Simulation summary

r2SCAN+rVV10 gives Al4Se3S3 (P1, no. 1) a direction-averaged hole mass m_h (harmonic mean) of 1.157 m₀ and a mixing enthalpy with respect to Cc Al2Se3 and Cc Al2S3 of 5.731 meV per atom.
r2SCAN+D3(BJ)-ATM gives Al2GaIn3N6 (P3m1, no. 156) (-1.2% (0001) biaxial strain) an atomic volume of 12.8 A^3/atom.
r²SCAN predicts that IrCoYGe2 (I-4m2, no. 119) has an unsigned on-site spin magnetic moment (Co, w/ SOC) of 0.77 μB.
r²SCAN predicts that Al2CaSrSi2 (P-3m1, no. 164) has a number of electrons in occupied 3p states per Al atom of 2.6, a normalized first moment of the occupied Al 3p projected density of states about E_F of -3.29 eV, a number of electrons in occupied 3p states per Si atom of 3.5 and a normalized first moment of the occupied Si 3p projected density of states about E_F of -3.14 eV.
r²SCAN predicts that AgCu4Sb (F-43m, no. 216) has a N(E_F) with SOC of 0.13 per eV per atom.
r2SCAN+rVV10 with HSE06 band edges gives the point defect P_Sb in orthorhombic antimony(III) selenide (Wyckoff position 4c at (0.03, 0.25, 0.17), growth conditions giving the defect its lowest formation energy) (remark: further charges may be stable) a defect formation energy at the valence band maximum (q = +2) of 0.09 eV, a defect formation energy at the valence band maximum (q = 0) of 0.37 eV, a defect formation energy at the valence band maximum (q = -1) of 1.98 eV and a defect formation energy at the valence band maximum (q = -2) of 2.90 eV.
r2SCAN+U+rVV10 gives V2NiF12 (P-1, no. 2) an electron effective mass m* of 25.00 m₀.
GGA-PBEsol gives the point defect Zn_Pd (site 2 of 3) in Pd5Hf3 (P4/mmm, no. 123) (1-in-20 replacement) a density of states within about 0.4 eV of the Fermi energy of 0.538 states/eV per atom.
r2SCAN+rVV10 gives the Pb2Cs2Te3 (11-1) surface (C2/c, no. 15) a VBM depth below vacuum of 3.68 eV.
r2SCAN+rVV10 gives In2BaP2 (P2_1/c, no. 14) an effective mass of holes at 4° to the c-axis of 0.53 m₀, a hole effective mass along b of 0.90 m₀ and a valence-band hole effective mass at an angle of 4° to the reciprocal axis a* of 0.95 m₀.
r²SCAN gives InCrSc2C (P4/mmm, no. 123) an average imaginary part of the interband relative permittivity (800–2500 nm) of 15.
LDA gives Mn2CrNb3Ge3 (Amm2, no. 38) a net spin moment of 0.00 μB/atom.
r²SCAN predicts that Au3MgB (Amm2, no. 38) (same cell size and shape as MgRh3B) has a density of states within about 0.2 eV of the Fermi energy of 0.437 states/eV per atom, a free-carrier plasma energy averaged over all directions of 6.778 eV and a ⟨ρλ⟩ (orientational average) of 8.918 10⁻¹⁶ Ω m².
r²SCAN gives the 119Sn Mössbauer spectrum of CaNi4Sn2 (I4/mcm) an isomer shift at Sn nuclei (CaSnO3 or SnO2 standard) of 1.46 mm/s, a tin quadrupole splitting Δ of -1.05 mm/s, a main component V_zz of the EFG tensor at Sn of 12.0 ×10²¹ V/m² and a η_Q(Sn) of 0.56.
BLYP gives Mg2Cd3Hg3Se2Te6 (P1) a calculated band gap of 0.33 eV.
r²SCAN predicts that Cu3La2 (Cmce, no. 64) has a main component V_zz of the EFG tensor at La of 10.4 ×10²¹ V/m², a η_Q(La) of 0.68, a magnitude of e²qQ/h at the La site of 51.6 MHz and a highest ν_NQR(La) of 10.5 MHz.
r²SCAN predicts that CuMg3Y3Ge2 (P-62m, no. 189) has an optical absorption per unit volume of a small spherical particle in water between 400 and 700 nm of 15 μm²/μm³ and an optical absorption per unit volume of a small spherical particle in water between 700 and 1350 nm of 4.3 μm²/μm³.
r2SCAN+rVV10 with HSE06 band edges predicts that the point defect Mg_Ac in Ac3Si2S8I (C2/c, no. 15) (Wyck. 8f, x/a = 0.2, y/b = 0.38, z/c = 0.68) has a ZPL position for electron capture by a center of charge 0 of 2.93 eV, a Franck–Condon relaxation energy on electron trapping by the 0 charge state of 0.91 eV, a mean phonon energy ħω for electron capture at q = 0 of 36 meV, a lower-bound Huang-Rhys factor for capture of an electron by the defect with charge 0 of 25.5, a classical nonradiative multiphonon (NMP) barrier for electron capture in charge state 0 of 1.13 eV and an emission peak energy for radiative electron capture in charge state 0 of 2.02 eV.
r²SCAN predicts that the Ir7Mn (110) surface (Fm-3m, no. 225) has a specific surface energy of 2.85 J/m².
r²SCAN gives AuFr (Fm-3m, no. 225) a net spin moment of 0.00 μB/atom.
r2SCAN+rVV10 gives Sb3Br2F16 (C2/c) a number of electrons in occupied 5s states per Sb atom of 0.6, a DOS-weighted average of E − E_VBM over occupied Sb 5s states of -9.02 eV, a number of electrons in occupied 5p states per Sb atom of 0.8, a DOS-weighted average of E − E_VBM over occupied Sb 5p states of -5.66 eV, a number of electrons in occupied 4p states per Br atom of 4.4 and a DOS-weighted average of E − E_VBM over occupied Br 4p states of -2.37 eV.
r2SCAN+U gives Fe5CaO7 (Cmcm, no. 63) an elastic modulus c44 of 58.2 GPa, an elastic modulus c55 of 69.4 GPa and an elastic modulus c66 of 77.4 GPa.
r2SCAN with spin–orbit coupling gives electrons in ZrGeO4 (I41/a) a maximum power factor divided by relaxation time at room temperature of 23 ×10¹⁰ W/(m K² s), a maximum power factor divided by relaxation time at 600 K of 41 ×10¹⁰ W/(m K² s) and a maximum power factor divided by relaxation time at 900 K of 47 ×10¹⁰ W/(m K² s).
r2SCAN+rVV10 gives KSbSeS (C2, no. 5) an energy above hull (E_hull) of 10 meV per atom, an E_coh per atom of 3.21 eV per atom, a mass per unit volume of 3.70 g/cm3 and a formation enthalpy with spin-orbit coupling of -0.827 eV per atom.
r²SCAN predicts that CrAu3 (Pmmn) has a N(E_F) with SOC of 0.29 per eV per atom.
r²SCAN gives the C_N–B_Si complex in beta-trisilicon tetranitride an E_b (> 0 is attractive) for B_Si× + C_N• → (B_Si–C_N)• of 1.14 eV, an E_b (> 0 is attractive) for B_Si′ + C_N• → (B_Si–C_N)× of 0.92 eV, an E_b (> 0 is attractive) for B_Si′ + C_N× → (B_Si–C_N)′ of 0.30 eV and an E_b (> 0 is attractive) for B_Si′ + C_N′ → (B_Si–C_N)′′ of -0.75 eV.
CHGNet 0.3.0 (machine-learned potential) gives WTiO4 (Pnc2, no. 30) an atomic volume of 11.5 A^3/atom.
r²SCAN gives Zn5Au2Rh (I4/mmm, no. 139) an orbital-resolved DOS at E_F for Rh 4d (eV⁻¹ per Rh atom) of 0.44, an orbital-resolved DOS at E_F for Au 5d (eV⁻¹ per Au atom) of 0.062 and an orbital-resolved DOS at E_F for Zn 3d (eV⁻¹ per Zn atom) of 0.005.
r2SCAN with spin–orbit coupling predicts that hole-type charge carriers in SnHgTl2Se4 (I-42m, no. 121) (remark: The undoped crystal's own electrons and holes change the coefficient by 10 μV/K or more up to 10¹⁹ per cm³ at 900 K, and the second set's often at heavier doping and lower temperature too. Those values hang on the gap, and on giving electrons and holes the same relaxation time. r2SCAN usually makes a gap too narrow. HSE06 gives these bands a gap of 0.91 eV) has a maximum power factor divided by relaxation time at room temperature of 3.4 ×10¹⁰ W/(m K² s), a maximum power factor divided by relaxation time at 600 K of 8.5 ×10¹⁰ W/(m K² s) and a maximum power factor divided by relaxation time at 900 K of 14 ×10¹⁰ W/(m K² s).
GGA-PBEsol gives a (010)-oriented slab of Sn2Pb3Se5 (parent-cubic {100} orientation, thickness of about 9 Å, with replacement of the outermost tin by magnesium) an average nearest-neighbor distance of 2.870 Å, a distance between the outermost atomic planes of 6.027 Å and a nearest-neighbour separation between a substitutional atom and the host film of 2.679 Å.
r²SCAN predicts that La2Cu3Zn5 (P-4m2) has a perceptual lightness L* of 84, a CIE a* of 2, a CIE b* of 5 and a colour coordinate C* (CIELAB) of 6.
r²SCAN gives RhAuAl2 (Cm) a ΔH_f of -0.70 eV per atom.